Simulation summary

formula, space group, system, theory, remark, result
Sr2Pd5Sn3, Ibam, 119Sn Mössbauer spectrum, r2SCAN, -, site-averaged isomer shift δIS (CaSnO3 or SnO2 reference) 1.82 mm/s
ScNiSi2, "Cmcm, no. 63", -, r2SCAN, -, R at λ = 450 nm 48 %; R at λ = 550 nm 49 %; R at λ = 633 nm 46 %; R at λ = 650 nm 46 %
Im-3m Na(110) on Pm-3n Mo3Si(110), -, -, r2SCAN+rVV10, -, work of interfacial separation 1.43 J m-2; smallest cross-interface atomic separation 3.07 Å; contact potential Vc -1.03 eV
Ti5Al2C3(0001) [R-3m]/MgGeAs2(100) [I-42d], -, -, r2SCAN+rVV10, this method failed a lab check: work of separation, work of interfacial separation 3.53 J m-2